First-principles data

formula	space group	method	result
Cu5Ge2	Cmcm	revTPSS	cell volume 363.7 Å³; number of atoms in the cell 28
SmNi4As2	P42/mnm	DFT-r2SCAN	volume of the unit cell 198.4 Å³; number of formula units Z 2
Cu1 La2 Ni4 Pd5	Cmmm, orthorhombic	DFT-PBEsol	unit-cell volume 383.5 Å³; number of atoms in the cell 24
R8 Si	R-3, rhombohedral	DFT-r2SCAN	conventional cell volume (hexagonal axes, 24 atoms) 435.3 Å³
TlAg3MnSe4	P-43m	r2SCAN+rVV10	cell volume 243.3 Å³; number of atoms in the cell 9; volume per atom 27.03 Å³
Rb2MnSe2	Ibam	PET-OMat-S (machine-learned potential)	unit cell volume 685.0 Å³; number of atoms in the cell 20
alpha-quartz GeO<sub>2</sub>	P3<sub>1</sub>21, trigonal	DFT-r2SCAN	volume of the conventional unit cell (Z = 3) 122.9 Å³
CuNi3O4	Fmmm	MACE-MPA-0 (machine-learned potential)	unit cell volume (32 atoms) 350.5 Å³
alpha-PbO2-type MgF<sub>2</sub>	-	WC	cell volume V (Z = 4) 132.8 Å³
Cd8 Mg2 S6 Se3 Te1	Pm, monoclinic	DFT-r2SCAN	unit cell volume 537.7 Å³; number of formula units Z 1
Co1 S3 Sb1	C2/m, monoclinic	DFT (LDA)	volume of the unit cell (Z = 4) 373.0 Å³
antiperovskite Co<sub>3</sub>InN	-	DFT-PBE	unit cell volume (Z = 1) 56.97 Å³; volume per atom 11.39 Å³
Ca2 Fe2 N3 Na1	Cc, monoclinic	DFT-PBEsol	unit cell volume (32 atoms) 450.2 Å³; volume per atom 14.07 Å³
Zr3BN	R32	SevenNet-0 (machine-learned potential)	cell volume (hexagonal axes, Z = 6) 469.2 Å³; volume per atom 15.64 Å³
Ge1 Te2	I-42d, tetragonal	DFT-r2SCAN	volume of the conventional unit cell 432.2 Å³; number of formula units Z 4
C1 Si6 Sn1	P3m1, trigonal	PET-OMat-S (machine-learned potential)	cell volume V (Z = 1) 155.4 Å³